Calculated properties

Crystal	Space group	Case	Method	Remark	Result
K2PbSe2O8	#166	-2.4% biaxial strain parallel to (11-20), zero out-of-plane strain	TPSSh	-	computed minimum direct band gap 5.301 eV
Ge3Si2C	#119	-	BEEF-vdW	-	formation energy from the elements 0.39 eV atom⁻¹
Ag3GeO4	#218	-	DFT (r2SCAN)	-	density ρ 6.98 g/cm^3; E_hull (compound itself excluded from the hull) 21 meV per atom; E_coh per atom 3.74 eV atom⁻¹; density of states at the Fermi level 0.34 per eV per atom
CaNi2P4	I4/mmm	-	DFT (r2SCAN)	metallic, and in good metals electrons carry most of the heat	electronic thermal conductivity at 300 K from the Wiedemann–Franz law (PBEsol) 15 W m⁻¹ K⁻¹; Pugh's ductility index (B/G) 2.36; longitudinal sound velocity 6.66 km/s; sound velocity v_T (shear mode) 3.47 km/s; mean sound velocity v_m 3.88 km/s; θ_D 456 K; minimal lattice thermal conductivity (k_min) 1.2 W m⁻¹ K⁻¹
Zr3NbAl12	P4mm	-	DFT (r2SCAN)	-	electronic density of states at the Fermi level N(E_F) 0.26 per eV per atom
Bi5Se5S2	#12	-	r2SCAN+rVV10	-	lightness (L*) 76; colour parameter a* -2; CIELAB yellow-blue coordinate b* -6; CIELAB chroma C* 6
ordered AlP0.2As0.4Sb0.4	#119	lattice parameters set to Ga5PAs2Sb2 values	M11-L	-	m_h* (harmonic average over directions) 0.345 m_e
HfAs2O7	P21/c	-	DFT (r2SCAN)	-	formation energy from the elements -2.08 eV atom⁻¹
Tl5BiF8	R-3m	-	DFT (r2SCAN)	-	distance between the nearest bismuth and fluorine atoms 2.28 Å; distance between the nearest thallium and fluorine atoms 2.42 Å
ScTaN2	R3m	-	hybrid DFT (HSE06)	-	computed E_gap 0.31 eV
Sr2Ga2Ge	#12	-	DFT (r2SCAN)	-	average Bader volume per Sr atom 21.3 Å³; average Bader volume per Ga atom 30.8 Å³; average Bader volume per Ge atom 31.2 Å³
ScSn2/GaP(110) Schottky junction	-	-	DFT (r2SCAN)	-	specific interfacial energy 0.40 J/m2
CaAs2	#62	(001) face, slab thickness = 20.7 Å	HISS	doubtful: it includes the strain energy of another functional's geometry	specific surface energy 0.73 J/m2
Ti5BSb3	#193	121Sb Mössbauer spectrum	DFT (r2SCAN)	-	Sb IS vs. InSb 1.79 mm/s; quadrupolar coupling constant at the Sb nucleus 7.00 mm/s; antimony electric field gradient (V_zz) -16.0 ×10²¹ V/m²; asymmetry parameter η of the Sb EFG tensor 0.59
Pb2TiVO6	#107	-	r2SCAN+U	-	E(VB) − E(VB−1) in the spin channel of the valence-band maximum 0.72 eV
LaNb7O12	#14	vacant niobium site (Va(Nb)), crystallographic site 4e, x/a = 0.16, y/b = 0.13, z/c = 0.62	r2SCAN with HSE06 band edges	-	spectral width of the emission at T = 300 K (h⁺ capture, initial q = -2) 0.31 eV
SrAg2SnSe2S2	#5	electrons	HSE06+SOC	-	Seebeck coefficient S at T = 900 K and doping concentration 1e+18 cm⁻³ -460 uV/K; Seebeck coefficient S at T = 900 K and doping concentration 1e+19 cm⁻³ -286 uV/K; Seebeck coefficient S at T = 900 K and doping concentration 1e+20 cm⁻³ -123 uV/K
Sc3Pd2In	#123	-	DFT (r2SCAN)	-	plasma frequency ω_p 5.12 eV; root-mean-square Fermi velocity 5.77 ×10⁵ m/s; ρ·λ 11.3 ×10⁻¹⁶ Ω m²; min. plasma freq. 4.70 eV; ω_p,max 5.32 eV; electrical resistivity times electron mean free path (ρ·λ) for transport along the best axis 10.3 ×10⁻¹⁶ Ω m²
amorphous Ge24Sb15Se42Te19	-	-	DFT (r2SCAN)	a learned potential made the glass	ε_s 19.229
Zr2TaBi	P4/mmm	-	PET-MAD-S 1.6 (machine-learned potential)	-	VRH shear modulus G 46.76 GPa; E_VRH 122.0 GPa; elastic constant C11 172.2 GPa; elastic constant C12 83.78 GPa; elastic constant C13 73.67 GPa; elastic constant C33 140.2 GPa
HfRh2Pt	#123	-	DFT (r2SCAN)	-	reflectance dip wavelength 570 nm; reflectivity at the bottom of the spectral dip 42 %
MoFe4Ir	F-43m	-	DFT (r2SCAN)	-	molybdenum electric field gradient (V_zz) 0.00 ×10²¹ V/m²; iron electric field gradient (V_zz) -5.10 ×10²¹ V/m²; asymmetry parameter η of the Fe EFG tensor 0.00; iridium electric field gradient (V_zz) 0.00 ×10²¹ V/m²
Ca6Mg2O	Fm-3m	-	DFT (r2SCAN)	-	average Bader volume per Ca atom 19.0 Å³; average Bader volume per Mg atom 61.5 Å³; average Bader volume per O atom 18.0 Å³
Na2AgAlP2	#72	-	DFT (r2SCAN)	-	hull distance 0.0 meV per atom; E_coh per atom 3.11 eV atom⁻¹; density ρ 3.43 g/cm^3